We ran r²SCAN on SrMg2Pd (R3m) and found that its unit cell volume (hexagonal axes) is 325.2 Å³, its number of formula units Z is 3 and its volume per atom is 27.10 Å³.

We ran r²SCAN on CuVSi (No. 194) and found that its cell volume V (Z = 2) is 76.68 Å³.

We ran MACE-MPA-0 (machine-learned potential) on NbHfSnPbO6 (No. 216) and found that its cell volume V (40 atoms) is 562.0 Å³ and its volume per atom is 14.05 Å³.

We ran HSE06+D3 on C6HF2N3O6 (No. 5) and found that its unit cell volume is 457.4 Å³, its number of atoms in the cell is 36 and its volume per atom is 12.70 Å³.

We ran GGA-PBEsol on GaFe4Sc5 (No. 123) and found that its unit-cell volume (Z = 1) is 154.3 Å³.

When BiLi2Rb (No. 160) is calculated with r²SCAN, the unit cell volume (hexagonal axes, 12 atoms) is 409.9 Å³.

We ran r²SCAN on Sr3GeN3 (No. 148) and found that its volume of the unit cell (hexagonal axes, Z = 6) is 794.6 Å³ and its volume per atom is 18.92 Å³.

We ran PET-OMat-S (machine-learned potential) on NiNbZr2Si4 (No. 6) and found that its volume of the unit cell (Z = 1) is 126.9 Å³.

When Mg5ZrPd6 (Immm) is calculated with r²SCAN, the cell volume (Z = 2) is 392.2 Å³ and the volume per atom is 16.34 Å³.

When Mo2Ta2Sr2O13 (No. 42) is calculated with r²SCAN, the cell volume is 1004 Å³ and the number of formula units Z is 4.

We ran HSE on Mg2ZnSe2S (Cmc21) and found that its unit cell volume (24 atoms) is 577.2 Å³.

We ran MACE-MPA-0 (machine-learned potential) on HfZrIr4Zn2 (I-4m2) and found that its cell volume is 502.5 Å³ and its number of formula units Z is 4.